Computed values

* Ti4AuGeC2 [P-6m2]: r2SCAN Ge-site V_zz -21.9 ×10²¹ V/m², EFG asymmetry parameter η at the Ge site 0.00, unsigned quadrupole coupling constant (QCC) of Ge 104 MHz, highest ν_NQR(Ge) 17.3 MHz, C-site V_zz 0.13 ×10²¹ V/m², EFG asymmetry parameter η at the C site 0.00
* KYCu2O4 [P4/mmm]: r2SCAN+U Cu-site V_zz -2.78 ×10²¹ V/m², EFG asymmetry parameter η at the Cu site 0.00, unsigned quadrupole coupling constant (QCC) of Cu 14.8 MHz, highest ν_NQR(Cu) 7.39 MHz, O-site V_zz 11.3 ×10²¹ V/m², EFG asymmetry parameter η at the O site 0.37
* HfZr3Zn4 [P4/mmm]: r2SCAN Hf-site V_zz 1.48 ×10²¹ V/m², EFG asymmetry parameter η at the Hf site 0.00, unsigned quadrupole coupling constant (QCC) of Hf 121 MHz, highest ν_NQR(Hf) 25.9 MHz
* DyMnGa [P-62m]: r2SCAN Mn-site V_zz 2.63 ×10²¹ V/m², EFG asymmetry parameter η at the Mn site 0.46, unsigned quadrupole coupling constant (QCC) of Mn 21.0 MHz, highest ν_NQR(Mn) 6.06 MHz
* Na2MgHf2Te6 [C2/m]: r2SCAN+rVV10 Na-site V_zz 0.132 ×10²¹ V/m², EFG asymmetry parameter η at the Na site 0.68, unsigned quadrupole coupling constant (QCC) of Na 0.331 MHz, highest ν_NQR(Na) 0.178 MHz, Mg-site V_zz -0.35 ×10²¹ V/m², EFG asymmetry parameter η at the Mg site 0.45
* Ti3Ni2Rh [P2/m]: r2SCAN Ni-site V_zz -1.29 ×10²¹ V/m², EFG asymmetry parameter η at the Ni site 0.68, unsigned quadrupole coupling constant (QCC) of Ni 5.04 MHz, highest ν_NQR(Ni) 2.71 MHz, Rh-site V_zz 6.42 ×10²¹ V/m², EFG asymmetry parameter η at the Rh site 0.44
* C13H14ClN [P2_1]: r2SCAN+rVV10 N-site V_zz 2.48 ×10²¹ V/m², EFG asymmetry parameter η at the N site 0.15, unsigned quadrupole coupling constant (QCC) of N 1.23 MHz, highest ν_NQR(N) 0.967 MHz, Cl-site V_zz 2.14 ×10²¹ V/m², EFG asymmetry parameter η at the Cl site 0.88
* Pd9SnBi2 [P4/mmm]: r2SCAN Sn-site V_zz -2.11 ×10²¹ V/m², EFG asymmetry parameter η at the Sn site 0.00, Bi-site V_zz 4.72 ×10²¹ V/m², EFG asymmetry parameter η at the Bi site 0.00, unsigned quadrupole coupling constant (QCC) of Bi 48.2 MHz, highest ν_NQR(Bi) 8.03 MHz
* SrEuI2F2 [P4mm]: r2SCAN+rVV10 Sr-site V_zz 3.71 ×10²¹ V/m², EFG asymmetry parameter η at the Sr site 0.00, unsigned quadrupole coupling constant (QCC) of Sr 27.3 MHz, highest ν_NQR(Sr) 4.56 MHz, Eu-site V_zz 8.23 ×10²¹ V/m², EFG asymmetry parameter η at the Eu site 0.00
* TiTa2NbC4 [P2/m]: r2SCAN Ti-site V_zz -0.29 ×10²¹ V/m², EFG asymmetry parameter η at the Ti site 0.95, unsigned quadrupole coupling constant (QCC) of Ti 1.71 MHz, highest ν_NQR(Ti) 0.331 MHz, Nb-site V_zz -1.06 ×10²¹ V/m², EFG asymmetry parameter η at the Nb site 0.31
* C11H10N2O [Cc]: r2SCAN+rVV10 O-site V_zz -14.1 ×10²¹ V/m², EFG asymmetry parameter η at the O site 0.28, unsigned quadrupole coupling constant (QCC) of O 8.74 MHz, highest ν_NQR(O) 2.58 MHz
* TiTa2V2B6 [Cmmm]: r2SCAN Ti-site V_zz 1.47 ×10²¹ V/m², EFG asymmetry parameter η at the Ti site 0.59, unsigned quadrupole coupling constant (QCC) of Ti 8.75 MHz, highest ν_NQR(Ti) 1.81 MHz, Ta-site V_zz 6.07 ×10²¹ V/m², EFG asymmetry parameter η at the Ta site 0.01
* Cs2U3(HPO3)4(PO4)2 [C2/m]: r2SCAN+U Cs-site V_zz 3.92 ×10²¹ V/m², EFG asymmetry parameter η at the Cs site 0.52, unsigned quadrupole coupling constant (QCC) of Cs 0.325 MHz, highest ν_NQR(Cs) 0.068 MHz
* Nb2FeRu5B2 [P4/mbm]: r2SCAN Nb-site V_zz 3.58 ×10²¹ V/m², EFG asymmetry parameter η at the Nb site 0.36, unsigned quadrupole coupling constant (QCC) of Nb 27.7 MHz, highest ν_NQR(Nb) 4.57 MHz, Fe-site V_zz -0.80 ×10²¹ V/m², EFG asymmetry parameter η at the Fe site 0.00
* YIrCuGe2 [I-4m2]: r2SCAN Y-site V_zz -1.94 ×10²¹ V/m², EFG asymmetry parameter η at the Y site 0.00, Cu-site V_zz 3.13 ×10²¹ V/m², EFG asymmetry parameter η at the Cu site 0.00, unsigned quadrupole coupling constant (QCC) of Cu 16.7 MHz, highest ν_NQR(Cu) 8.33 MHz
* BaIn2Bi [P4/mmm]: r2SCAN+rVV10 Ba-site V_zz 3.06 ×10²¹ V/m², EFG asymmetry parameter η at the Ba site 0.00, unsigned quadrupole coupling constant (QCC) of Ba 17.5 MHz, highest ν_NQR(Ba) 8.74 MHz, In-site V_zz -7.00 ×10²¹ V/m², EFG asymmetry parameter η at the In site 0.54
* C5H11N [P2_1/c]: r2SCAN+rVV10 N-site V_zz -9.54 ×10²¹ V/m², EFG asymmetry parameter η at the N site 0.32, unsigned quadrupole coupling constant (QCC) of N 4.72 MHz, highest ν_NQR(N) 3.91 MHz
* TaMoSb [P4/nmm]: r2SCAN+rVV10 Ta-site V_zz 10.5 ×10²¹ V/m², EFG asymmetry parameter η at the Ta site 0.00, unsigned quadrupole coupling constant (QCC) of Ta 808 MHz, highest ν_NQR(Ta) 173 MHz, Mo-site V_zz 2.07 ×10²¹ V/m², EFG asymmetry parameter η at the Mo site 0.00
* Cs2TiCl2F4 [C2/m]: r2SCAN+rVV10 F-site V_zz 3.77 ×10²¹ V/m², EFG asymmetry parameter η at the F site 0.50
* Ti4VIn3 [P4/mmm]: r2SCAN V-site V_zz 6.66 ×10²¹ V/m², EFG asymmetry parameter η at the V site 0.07, unsigned quadrupole coupling constant (QCC) of V 8.37 MHz, highest ν_NQR(V) 1.79 MHz
* RbCaBiBr6 [P312]: r2SCAN+rVV10 Br-site V_zz 19.4 ×10²¹ V/m², EFG asymmetry parameter η at the Br site 0.44, unsigned quadrupole coupling constant (QCC) of Br 145 MHz, highest ν_NQR(Br) 74.6 MHz
* Ag2(SO4)F [C2]: r2SCAN+rVV10 Ag-site V_zz 1.40 ×10²¹ V/m², EFG asymmetry parameter η at the Ag site 0.58, S-site V_zz -0.80 ×10²¹ V/m², EFG asymmetry parameter η at the S site 0.93, unsigned quadrupole coupling constant (QCC) of S 1.35 MHz, highest ν_NQR(S) 0.765 MHz
* YNiF5 [C2/c]: r2SCAN+U Y-site V_zz -7.57 ×10²¹ V/m², EFG asymmetry parameter η at the Y site 0.21, Ni-site V_zz -4.03 ×10²¹ V/m², EFG asymmetry parameter η at the Ni site 0.78, unsigned quadrupole coupling constant (QCC) of Ni 15.8 MHz, highest ν_NQR(Ni) 8.67 MHz
* C14H16O4S [P-1]: r2SCAN+rVV10 S-site V_zz 16.2 ×10²¹ V/m², EFG asymmetry parameter η at the S site 0.64, unsigned quadrupole coupling constant (QCC) of S 27.3 MHz, highest ν_NQR(S) 14.5 MHz
* sodalite-type Sr4Al6WO16 [I-43m]: r2SCAN Sr-site V_zz 7.74 ×10²¹ V/m², EFG asymmetry parameter η at the Sr site 0.00, unsigned quadrupole coupling constant (QCC) of Sr 57.1 MHz, highest ν_NQR(Sr) 9.52 MHz, Al-site V_zz 1.43 ×10²¹ V/m², EFG asymmetry parameter η at the Al site 0.00
* Rb2In2SnO6 [C2/m]: r2SCAN Rb-site V_zz -11.2 ×10²¹ V/m², EFG asymmetry parameter η at the Rb site 0.07, unsigned quadrupole coupling constant (QCC) of Rb 36.3 MHz, highest ν_NQR(Rb) 18.1 MHz, In-site V_zz 7.99 ×10²¹ V/m², EFG asymmetry parameter η at the In site 0.09
* Sr3MgIn2 [Cmmm]: r2SCAN Mg-site V_zz -0.31 ×10²¹ V/m², EFG asymmetry parameter η at the Mg site 0.22, unsigned quadrupole coupling constant (QCC) of Mg 1.50 MHz, highest ν_NQR(Mg) 0.447 MHz, In-site V_zz 2.97 ×10²¹ V/m², EFG asymmetry parameter η at the In site 0.46
* SrPdF6 [R-3]: r2SCAN Sr-site V_zz 0.24 ×10²¹ V/m², EFG asymmetry parameter η at the Sr site 0.00, unsigned quadrupole coupling constant (QCC) of Sr 1.78 MHz, highest ν_NQR(Sr) 0.296 MHz, F-site V_zz 21.3 ×10²¹ V/m², EFG asymmetry parameter η at the F site 0.21
* YScIn [I4mm]: r2SCAN In-site V_zz -5.26 ×10²¹ V/m², EFG asymmetry parameter η at the In site 0.00, unsigned quadrupole coupling constant (QCC) of In 98.3 MHz, highest ν_NQR(In) 16.4 MHz
* ScNiPd [C2/m]: r2SCAN Sc-site V_zz 1.46 ×10²¹ V/m², EFG asymmetry parameter η at the Sc site 0.41, unsigned quadrupole coupling constant (QCC) of Sc 7.78 MHz, highest ν_NQR(Sc) 1.64 MHz, Ni-site V_zz 4.41 ×10²¹ V/m², EFG asymmetry parameter η at the Ni site 0.11
* SmPdSi [Pnma]: r2SCAN Pd-site V_zz 5.81 ×10²¹ V/m², EFG asymmetry parameter η at the Pd site 0.49, unsigned quadrupole coupling constant (QCC) of Pd 92.8 MHz, highest ν_NQR(Pd) 26.7 MHz, Si-site V_zz 2.44 ×10²¹ V/m², EFG asymmetry parameter η at the Si site 0.01
* Sr6RhIr [Amm2]: r2SCAN+rVV10 Rh-site V_zz -2.04 ×10²¹ V/m², EFG asymmetry parameter η at the Rh site 0.56